Cu8SeO3 (space group F-43m) by LDA => cell volume V 687.0 Å³, number of formula units Z 4
WNbS3Se (space group P3m1) by PBE+D3(BJ) => volume of the unit cell 111.8 Å³, number of formula units Z 1
Ni6CrO8 (space group Immm) by r2SCAN+U+rVV10 => cell volume V (30 atoms) 282.3 Å³
Ni2Cu7 (space group Immm) by PBEsol => volume of the conventional unit cell (Z = 2) 199.1 Å³, volume per atom 11.06 Å³
K2AgCuF6 (space group P4/mbm) by r2SCAN => volume of the conventional unit cell 290.2 Å³, number of atoms in the cell 20
BaHgIn3 (space group I-4m2) by r2SCAN => unit cell volume (Z = 2) 297.0 Å³
Sr3CaZr4O12 (space group P-42m) by rigid-ion Morse (force field) => cell volume V 278.3 Å³, number of atoms in the cell 20
TiSiC2 (space group R3m) by PBEsol => unit cell volume (hexagonal axes, 12 atoms) 139.1 Å³
LuAl26B54 (space group P6/mmm) by PBEsol => unit cell volume 694.2 Å³, number of formula units Z 1
ordered Sn0.375Si0.625 (space group P-43m) by r2SCAN => unit-cell volume 201.7 Å³, number of atoms in the cell 8
PbTa7O9 (space group P4/mmm) by OFR2 => cell volume (Z = 1) 214.5 Å³
ZrV3C4 (space group R-3m) by r2SCAN => volume of the unit cell (hexagonal axes, 24 atoms) 237.0 Å³
Ti2CuAl5 (space group P4/mmm) by LDA => unit cell volume (Z = 1) 118.4 Å³
TiSn4S5Se5 (space group Cm) by LDA => unit cell volume 676.0 Å³, number of atoms in the cell 30
ScTaCoSi2 (space group C2/m) by r2SCAN => cell volume (Z = 4) 293.9 Å³
zinc diselenide (space group Fm-3m) by mBEEF => volume of the conventional unit cell (12 atoms) 253.1 Å³
rock-salt HfC (space group Fm-3m) by PBEsol => unit-cell volume 97.77 Å³, number of formula units Z 4
Hf6FeSn2 (space group P-62m) by r2SCAN => cell volume 185.3 Å³, number of atoms in the cell 9
GaAl4P3As2 (space group R3m) by PBEsol => cell volume (hexagonal axes, 30 atoms) 641.1 Å³, volume per atom 21.37 Å³
Mg2Cu3O5 (space group R3m) by PBE => volume of the unit cell (hexagonal axes) 355.7 Å³, number of formula units Z 3
CaLuPd6Ge (space group P2_1/m) by PBEsol => cell volume (18 atoms) 309.4 Å³
BaPd2In (space group R-3m) by r2SCAN => unit cell volume (hexagonal axes, 12 atoms) 311.9 Å³
GeMo2N4 (space group Aem2) by r2SCAN => unit cell volume (112 atoms) 1270 Å³, volume per atom 11.34 Å³
B2 PdTi (space group Pm-3m) by PET-OMat-S (machine-learned potential) => cell volume V 31.98 Å³, number of atoms in the cell 2